First-principles data

Bi2 O3 (space group P2_1/c)
functional: r2SCAN
entropy of lattice vibrations at 50 K: 23.5 J/(mol K)
entropy of lattice vibrations at 100 K: 55.5 J/(mol K)
entropy of lattice vibrations at 200 K: 108.0 J/(mol K)
entropy of lattice vibrations at 298 K: 147.5 J/(mol K)
entropy of lattice vibrations at 600 K: 227.0 J/(mol K)
entropy of lattice vibrations at 1000 K: 289.0 J/(mol K)
measured: Bi2 O3 (monoclinic, P21/c): standard entropy = 151.5 J/(mol K) (298 K)

Ag1 Ca4 Ru1 (space group C2/c)
functional: r2SCAN
hull distance: 73 meV per atom
E_coh per atom: 2.96 eV/atom
density of states at the Fermi energy: 0.57 per eV per atom
bare Sommerfeld coefficient: 8.10 mJ/(mol K²)
crystallographic density Dx: 3.50 g/cm³

Sb1 Se1 Sn4 Te2 (space group P2/m)
functional: r²SCAN+rVV10
hull distance: 40 meV per atom
E_coh per atom: 3.27 eV/atom
density of states at the Fermi energy: 0.42 per eV per atom
bare Sommerfeld coefficient: 7.92 mJ/(mol K²)
crystallographic density Dx: 6.58 g/cm³
formation enthalpy with spin-orbit coupling: -0.216 eV/atom

Te6 V2 Zr1 (space group C2/m), isolated sheet, N = 2 layers
functional: PBEsol+DMFT
remark: doubtful: the cells may differ in a second way, such as a distortion that only some of them made, so their differences needn't come from the stated change
electronic specific heat coefficient Cel/T: 65.241 mJ/(mol K²)

As1 Co1 Sc1 (space group Pnma)
functional: r2SCAN
hull distance: 133 meV per atom
E_coh per atom: 4.80 eV/atom
density of states at the Fermi energy: 0.19 per eV per atom
bare Sommerfeld coefficient: 1.35 mJ/(mol K²)
crystallographic density Dx: 6.57 g/cm³

F6 Ir1 Li1 (space group R-3)
functional: r2SCAN
molar heat capacity at constant volume at 50 K: 36.0 J/(mol K)
molar heat capacity at constant volume at 100 K: 81.6 J/(mol K)
molar heat capacity at constant volume at 200 K: 136.8 J/(mol K)
molar heat capacity at constant volume at 298 K: 162.4 J/(mol K)
molar heat capacity at constant volume at 600 K: 188.0 J/(mol K)
molar heat capacity at constant volume at 1000 K: 195.2 J/(mol K)

ordered Ba0.5Sr0.5Pt4B (space group P6/mmm)
functional: r2SCAN
hull distance: 0.0 meV per atom
E_coh per atom: 5.84 eV/atom
density of states at the Fermi energy: 0.42 per eV per atom
bare Sommerfeld coefficient: 6.00 mJ/(mol K²)
crystallographic density Dx: 14.71 g/cm³
formation enthalpy with spin-orbit coupling: -0.669 eV/atom

Fe1 Hf4 S8 (space group C2/m)
functional: r2SCAN
hull distance: 58 meV per atom
E_coh per atom: 5.74 eV/atom
density of states at the Fermi energy: 0.31 per eV per atom
bare Sommerfeld coefficient: 9.5 mJ/(mol K²)
crystallographic density Dx: 6.45 g/cm³
formation enthalpy with spin-orbit coupling: -1.604 eV/atom

Hf1 Pt1 Sr1 (space group P4/nmm)
functional: r2SCAN
hull distance: 24 meV per atom
E_coh per atom: 5.41 eV/atom
density of states at the Fermi energy: 0.76 per eV per atom
bare Sommerfeld coefficient: 5.40 mJ/(mol K²)
crystallographic density Dx: 9.40 g/cm³
formation enthalpy with spin-orbit coupling: -0.796 eV/atom

Co13 Rh3 (space group P-6m2)
functional: r2SCAN
hull distance: 26 meV per atom
E_coh per atom: 4.85 eV/atom
density of states at the Fermi energy: 0.71 per eV per atom
bare Sommerfeld coefficient: 26.7 mJ/(mol K²)
crystallographic density Dx: 9.71 g/cm³

ordered Mg0.75Hg0.25Se (space group P-43m)
functional: r²SCAN+rVV10
entropy of lattice vibrations at 50 K: 12.8 J/(mol K)
entropy of lattice vibrations at 100 K: 29.4 J/(mol K)
entropy of lattice vibrations at 200 K: 55.4 J/(mol K)
entropy of lattice vibrations at 298 K: 73.4 J/(mol K)
entropy of lattice vibrations at 600 K: 106.8 J/(mol K)
entropy of lattice vibrations at 1000 K: 132.0 J/(mol K)

Cl1 H3 Rb4 (space group Pm-3m)
functional: PBEsol
one-third of the trace of the high-frequency dielectric tensor: 2.747
αV/3 (300 K): 39.09 ppm/K
heat-capacity-weighted average of the mode Grüneisen parameters at 300 K: 1.364
isobaric heat capacity Cp at T = 300 K: 181.68 J/(mol K)
entropy S at T = 298.15 K: 299.36 J/(mol K)
static refractive index n(0) averaged over directions: 1.657